Crystal & Symmetry & Functional & Result \\
\hline
Al1 Mo3 Nb3 V1 & R3, #146 & MACE-MPA-0 (machine-learned potential) & cell volume V (hexagonal axes) 396.3 Å³; number of formula units Z 3; volume per atom 16.51 Å³ \\
Ge1 Hf1 O8 Si1 Sn1 & Cmm2, #35 & PBE & unit cell volume 258.4 Å³; number of atoms in the cell 24 \\
In3 N1 P2 & P3m1, #156 & revTPSS & unit cell volume (6 atoms) 133.9 Å³; volume per atom 22.32 Å³ \\
Al1 As1 Cd1 Se1 & R3m, #160 & r2SCAN & cell volume (hexagonal axes, Z = 3) 304.8 Å³ \\
C$_{16}$H$_{20}$MnN$_6$O$_8$ & P-1, #2 & r²SCAN+rVV10 & conventional cell volume 434.0 Å³; number of formula units Z 1 \\
4H-GeC & - & PBEsol & cell volume V (Z = 4) 95.00 Å³ \\
Cl1 O8 Pb2 Se2 V1 & P2$_1$, #4 & rVV10 & volume of the conventional unit cell 449.7 Å³; number of formula units Z 2; volume per atom 16.06 Å³ \\
Al2 Cu1 Sc3 & P4/mmm, #123 & r2SCAN & cell volume V 111.5 Å³; number of formula units Z 1; volume per atom 18.58 Å³ \\
Li4Zn3S5 & R3m & r2SCAN & unit cell volume (hexagonal axes) 642.2 Å³; number of formula units Z 3 \\
Cd3 Mg1 O6 Zn2 & P3m1, #156 & SevenNet-0 (machine-learned potential) & volume of the unit cell 175.2 Å³; number of formula units Z 1 \\
Hf1 O6 Sr2 Ti1 & P4/mmm, #123 & MACE-MPA-0 (machine-learned potential) & volume of the conventional unit cell 132.1 Å³; number of atoms in the cell 10 \\
CaC2 & I4/mmm & r²SCANh & cell volume V (Z = 2) 95.64 Å³ \\